{"compound": "SnCrBa2O6", "space_group": "I4/mmm", "method": "r2SCAN+U shifted to the HSE06 gap", "refractive index at 589 nm (E ⊥ c)": 2.39, "real part of the refractive index for E ∥ c at 589 nm": 2.16}
{"compound": "Er5C2Br9", "space_group": "P21/c", "method": "r2SCAN+rVV10 shifted to the HSE06 gap", "principal refractive index at 589 nm (axis inclined 51° to c)": 2.17, "refractive index at 589 nm for light polarized along b": 2.26, "n (λ = 589 nm, E at 20° to a)": 2.30}
{"compound": "IrBa2H5", "space_group": "I4mm", "method": "r2SCAN shifted to the HSE06 gap", "refractive index at 589 nm (E ⊥ c)": 2.09, "real part of the refractive index for E ∥ c at 589 nm": 2.59}
{"compound": "AgSO4", "space_group": "I-4", "method": "r2SCAN shifted to the HSE06 gap", "refractive index at 589 nm (E ⊥ c)": 4.62, "real part of the refractive index for E ∥ c at 589 nm": 3.20}